## Ge5Si (No. 156)
MS2 results
cell volume (Z = 1): 134.0 Å³

## yttrium dodecaboride (No. 225)
DFT (PBEsol) results
cell volume V (52 atoms): 414.6 Å³

## K2CaBr4 (No. 139)
DFT-LDA results
unit cell volume (Z = 2): 479.3 Å³

## Ga5N2As3 (No. 160)
optB88-vdW results
volume of the conventional unit cell (hexagonal axes): 576.0 Å³
number of atoms in the cell: 30

## ZrTaC2 (No. 123)
DFT (PBEsol) results
conventional cell volume: 46.99 Å³
number of formula units Z: 1

## CaCd2Zn5O8 (P3m1)
DFT (PBEsol) results
unit cell volume: 214.5 Å³
number of formula units Z: 1
volume per atom: 13.41 Å³

## Fe2O(AsO4) (No. 15)
HSE06 hybrid DFT results
unit cell volume (Z = 4): 385.0 Å³

## LaCd4 (No. 139)
DFT (PBEsol) results
cell volume (Z = 2): 244.7 Å³

## Ni4Rh3Pt (C222)
r2SCAN meta-GGA results
unit cell volume (16 atoms): 201.9 Å³

## ordered CoSe0.5S0.5 (No. 187)
DFT (PBE) results
volume of the unit cell (4 atoms): 54.20 Å³

## NdNi4Sn (No. 65)
SevenNet-l3i5 (machine-learned potential) results
unit cell volume (12 atoms): 190.8 Å³

## Au3Hg2Bi (R3m)
r2SCAN meta-GGA results
conventional cell volume (hexagonal axes, Z = 3): 388.1 Å³
volume per atom: 21.56 Å³

## BaPdO3 (No. 182)
r2SCAN+D3(BJ) results
volume of the unit cell (10 atoms): 169.0 Å³

## CaCdSn2O6 (No. 146)
DFT (PBE) results
unit cell volume (hexagonal axes, 30 atoms): 412.9 Å³

## Ca3CdPb2 (Cmmm)
DFT (PBE) results
unit-cell volume: 357.7 Å³
number of atoms in the cell: 12

## ordered Sn0.3Ge0.3Si0.4 (No. 8)
PET-MAD-S 1.6 (machine-learned potential) results
conventional cell volume: 504.7 Å³
number of atoms in the cell: 20
volume per atom: 25.23 Å³